GeAsSe [C2/m] was studied in r2SCAN+rVV10, where its constant-volume heat capacity at 50 K equals 25.2 J/(mol K), its constant-volume heat capacity at 100 K equals 47.7 J/(mol K), its constant-volume heat capacity at 200 K equals 65.1 J/(mol K), its constant-volume heat capacity at 298 K equals 70.2 J/(mol K), its constant-volume heat capacity at 600 K equals 73.5 J/(mol K) and its constant-volume heat capacity at 1000 K equals 74.4 J/(mol K).

KNiIO6 [P312] was studied in r²SCAN, where its constant-volume heat capacity at 50 K equals 25.2 J/(mol K), its constant-volume heat capacity at 100 K equals 62.1 J/(mol K), its constant-volume heat capacity at 200 K equals 122.4 J/(mol K), its constant-volume heat capacity at 298 K equals 161.1 J/(mol K), its constant-volume heat capacity at 600 K equals 204.3 J/(mol K) and its constant-volume heat capacity at 1000 K equals 216.9 J/(mol K).

Within r2SCAN+U, rhombohedral MnIn2TiO6 [R3] is found to have a constant-volume heat capacity at 50 K of 27 J/(mol K), a constant-volume heat capacity at 100 K of 78 J/(mol K), a constant-volume heat capacity at 200 K of 157 J/(mol K), a constant-volume heat capacity at 298 K of 196 J/(mol K), a constant-volume heat capacity at 600 K of 234 J/(mol K) and a constant-volume heat capacity at 1000 K of 243 J/(mol K).

Within r2SCAN+U, ErMn2O5 [Pbam] is found to have a constant-volume heat capacity at 50 K of 16.0 J/(mol K), a constant-volume heat capacity at 100 K of 49.6 J/(mol K), a constant-volume heat capacity at 200 K of 110.4 J/(mol K), a constant-volume heat capacity at 298 K of 146.4 J/(mol K), a constant-volume heat capacity at 600 K of 183.2 J/(mol K) and a constant-volume heat capacity at 1000 K of 193.6 J/(mol K).